Calculations on intermetallic NiPd2Ga8 (space group #12) with DFT-r2SCAN yield a magnitude of e²qQ/h at the Pd site of 26.9 MHz and a highest-frequency Pd NQR line of 7.35 MHz.

With DFT-r2SCAN, we obtain for intermetallic Nb3Ru4In (space group #166) a net magnetic moment μ of 0.12 μB/atom.

Calculations on a Fe dopant on an Au site in δ-AuSn (1 in 16) with PBEsol+DMFT yield a largest long-lived d-shell local moment in the paramagnetic state of 2.046 μB and a maximum equal-time d-shell moment of 2.363 μB.

Calculations on Cr2Fe3O24P6Ti (space group #1) with r2SCAN+U yield an effective density of states in the valence band at room temperature of 7e+20 per cm³, a VB1–VB2 splitting in the spin channel of the VBM of 1.18 eV and an energy offset to the valence-band maximum of the other spin channel of 2.41 eV.

Calculations on VPtGe (vanadium platinum germanide) (space group #11) with DFT-r2SCAN yield a Bader volume averaged over V sites of 10.6 Å³, a Bader volume averaged over Pt sites of 19.6 Å³ and a Bader volume averaged over Ge sites of 14.2 Å³.

Calculations on RbFeF4 (space group Pmmn) with r2SCAN+U yield a formation energy per atom of -2.83 eV per atom.

With DFT-HSE06, we obtain for LiLa4CoO8 (lithium lanthanum cobalt oxide) (space group #65) a calculated E_g (direct) of 3.51 eV.

With DFT-HSE06, we obtain for a neutral O interstitial in Fe6PdNi5 (space group Cmmm) (36-atom cell) (remark: doubtful) a net magnetic moment of the simulation cell (spin only) of 67.97 μB.

With r2SCAN+U, we obtain for GaVO4 (gallium vanadium oxide) (space group #12) a calculated E_g (direct) of 3.15 eV.

Calculations on intermetallic Fe5Al4 (space group #139) with DFT-r2SCAN yield a first-neighbor distance r(Fe–Al) of 2.51 Å and a Fe–Fe nearest-neighbor distance of 2.54 Å.

Calculations on intermetallic Hf3Mn2In3 (space group #189) with DFT-r2SCAN yield an elastic constant C11 of 148 GPa, an elastic constant C12 of 35.6 GPa, an elastic constant C13 of 89.2 GPa, an elastic constant C33 of 139 GPa and an elastic constant C44 of 77.8 GPa.

Calculations on Y2VRu5Si2 (yttrium vanadium ruthenium silicide) (space group #127) with DFT-r2SCAN yield a volume-normalized absorption cross section of a small nanosphere in water (400–700 nm) of 9.6 μm²/μm³ and a volume-normalized absorption cross section of a small nanosphere in water (700–1350 nm) of 2.8 μm²/μm³.